DFT results

* IrPtZn4Si2 in P-6m2: r²SCAN calculated SOC-corrected band gap 0.00 eV
* Pt₄Er₃ in R3̄, no. 148: r²SCAN (remark: 4f levels left out) calculated SOC-corrected band gap 0.00 eV
* HfₓTi₁₋ₓS₃ (x = 0.9) in P2₁/m, no. 11, random substitutional alloy: HSE calculated SOC-corrected band gap 1.87 eV, calculated direct band gap 1.91 eV, calculated E_g bowing factor 0.37 eV
* HgAsP in P1̄, no. 2: HSE calculated SOC-corrected band gap 0.00 eV
* HfV2Ru5B2 in P4/mbm: r²SCAN calculated SOC-corrected band gap 0.00 eV
* AuY₃O in Cmcm, no. 63: r²SCAN calculated SOC-corrected band gap 0.00 eV
* ZnSnSb1.5P0.5 in I-42d, random alloy: HSE calculated SOC-corrected band gap 0.39 eV, calculated E_g bowing factor 1.84 eV, bowing parameter with spin-orbit coupling 1.71 eV
* Pt₅NiCo₆ in Immm, no. 71: r²SCAN calculated SOC-corrected band gap 0.00 eV
* TlH₈Te₂ in C2/m, no. 12: r²SCAN+rVV10 calculated SOC-corrected band gap 0.00 eV
* TaTi₅ in Cm, no. 8: r²SCAN calculated SOC-corrected band gap 0.00 eV
* Sn₂ZnLa in P4/nmm, no. 129: r²SCAN calculated SOC-corrected band gap 0.00 eV
* Y5SnBi4 in I4/m: r²SCAN+rVV10 calculated SOC-corrected band gap 0.00 eV